[r2SCAN] PtZnGa [P42/mmc]: formation energy relative to the convex hull = 32 meV/atom, cohesion energy = 3.87 eV per atom, DOS(E_F) = 0.37 per eV per atom, bare Sommerfeld coefficient = 2.58 mJ/(mol K²), density ρ = 10.6 g/cm³, E_form (SOC) = -0.519 eV per atom
[r2SCAN] LaMg₇ [P6̄m2]: formation energy relative to the convex hull = 130 meV/atom, cohesion energy = 1.96 eV per atom, DOS(E_F) = 0.67 per eV per atom, bare Sommerfeld coefficient = 12.56 mJ/(mol K²), density ρ = 2.51 g/cm³
[r2SCAN] YZr₂Co₂ [I4/mmm]: formation energy relative to the convex hull = 156 meV/atom, cohesion energy = 5.09 eV per atom, DOS(E_F) = 0.55 per eV per atom, bare Sommerfeld coefficient = 6.45 mJ/(mol K²), density ρ = 6.60 g/cm³
[r2SCAN+rVV10] Sn₆As₂Te₃S [C2/m]: formation energy relative to the convex hull = 55 meV/atom, cohesion energy = 3.33 eV per atom, DOS(E_F) = 0.42 per eV per atom, bare Sommerfeld coefficient = 11.8 mJ/(mol K²), density ρ = 6.48 g/cm³, E_form (SOC) = -0.196 eV per atom
[r2SCAN] Cr₂PtN [Pmmn]: formation energy relative to the convex hull = 174 meV/atom, cohesion energy = 4.86 eV per atom, DOS(E_F) = 0.37 per eV per atom, bare Sommerfeld coefficient = 3.52 mJ/(mol K²), density ρ = 11.09 g/cm³, E_form (SOC) = -0.488 eV per atom
[r2SCAN] Pd₅AgGe₂ [Immm]: formation energy relative to the convex hull = 92 meV/atom, cohesion energy = 4.22 eV per atom, DOS(E_F) = 0.34 per eV per atom, bare Sommerfeld coefficient = 6.40 mJ/(mol K²), density ρ = 10.38 g/cm³
[r2SCAN] Y₄Pd₂Zn [R3̄m]: formation energy relative to the convex hull = 73 meV/atom, cohesion energy = 4.31 eV per atom, DOS(E_F) = 0.61 per eV per atom, bare Sommerfeld coefficient = 10.08 mJ/(mol K²), density ρ = 6.19 g/cm³
[r2SCAN+rVV10] Ba₂AuGa [R3m]: formation energy relative to the convex hull = 69 meV/atom, cohesion energy = 3.38 eV per atom, DOS(E_F) = 0.65 per eV per atom, bare Sommerfeld coefficient = 6.16 mJ/(mol K²), density ρ = 5.63 g/cm³, E_form (SOC) = -0.569 eV per atom
[r2SCAN] SrCaPtAu [F4̄3m]: formation energy relative to the convex hull = 81 meV/atom, cohesion energy = 4.06 eV per atom, DOS(E_F) = 0.53 per eV per atom, bare Sommerfeld coefficient = 4.96 mJ/(mol K²), density ρ = 8.96 g/cm³, E_form (SOC) = -0.778 eV per atom
[r2SCAN] Pd3Bi2P [Cmcm]: formation energy relative to the convex hull = 102 meV/atom, cohesion energy = 3.64 eV per atom, DOS(E_F) = 0.54 per eV per atom, bare Sommerfeld coefficient = 7.68 mJ/(mol K²), density ρ = 10.15 g/cm³, E_form (SOC) = -0.239 eV per atom
[r2SCAN+rVV10] Sr₂SnBi₄ [P4̄m2]: formation energy relative to the convex hull = 80 meV/atom, cohesion energy = 3.05 eV per atom, DOS(E_F) = 0.29 per eV per atom, bare Sommerfeld coefficient = 4.69 mJ/(mol K²), density ρ = 7.80 g/cm³, E_form (SOC) = -0.556 eV per atom
[r2SCAN] AgZn₄Ga₅ [C2/m]: formation energy relative to the convex hull = 118 meV/atom, cohesion energy = 2.19 eV per atom, DOS(E_F) = 0.32 per eV per atom, bare Sommerfeld coefficient = 7.6 mJ/(mol K²), density ρ = 6.99 g/cm³
[r2SCAN] MgTiIrPt [F4̄3m]: formation energy relative to the convex hull = 94 meV/atom, cohesion energy = 5.64 eV per atom, DOS(E_F) = 0.64 per eV per atom, bare Sommerfeld coefficient = 6.00 mJ/(mol K²), density ρ = 12.63 g/cm³, E_form (SOC) = -0.822 eV per atom
[r2SCAN] PdPt₃Cu₂ [Fddd]: formation energy relative to the convex hull = 24 meV/atom, cohesion energy = 4.94 eV per atom, DOS(E_F) = 0.98 per eV per atom, bare Sommerfeld coefficient = 13.86 mJ/(mol K²), density ρ = 16.03 g/cm³, E_form (SOC) = -0.116 eV per atom
[r2SCAN] Y3Mg7Pt4 [C2/m]: formation energy relative to the convex hull = 55 meV/atom, cohesion energy = 4.14 eV per atom, DOS(E_F) = 0.54 per eV per atom, bare Sommerfeld coefficient = 17.8 mJ/(mol K²), density ρ = 6.93 g/cm³, E_form (SOC) = -0.760 eV per atom
[r2SCAN] NbNi₂Zn₃ [P4/mmm]: formation energy relative to the convex hull = 62 meV/atom, cohesion energy = 3.55 eV per atom, DOS(E_F) = 0.50 per eV per atom, bare Sommerfeld coefficient = 7.02 mJ/(mol K²), density ρ = 8.66 g/cm³